| compound | space group | case | method | result |
|---|---|---|---|---|
| Cs₂Co₂O₅ | Cmc2₁, No. 36 | - | r2SCAN+U | largest atom-resolved magnetic moment 2.79 μ_B; magnetisation μ_0M 0.00 T; energy advantage of parallel spin alignment over the best alternative arrangement -276 meV per magnetic atom |
| ScCuSn | P6₃mc, No. 186 | - | PBE | formation energy per atom -0.54 eV per atom |
| Ge2CO2 | I-4m2 | sheet, 3 layers | PBE+D3(BJ) | nearest-neighbor distance averaged over all atoms 1.846 Å; out-of-plane distance between the outermost atoms 16.64 Å; average interlayer spacing 6.229 Å |
| Y₂V₂O₃S₂ | I4/mmm, No. 139 | double counting: following, kelvin: 600 | PBEsol+DMFT at 600 K, paramagnetic | charge gap of the paramagnetic DMFT solution 0.9 eV; largest dynamically screened local magnetic moment along a single axis in the paramagnetic phase (DMFT) 2.7 μ_B; highest DMFT-calculated instantaneous local moment along the quantization axis 2.88 μ_B |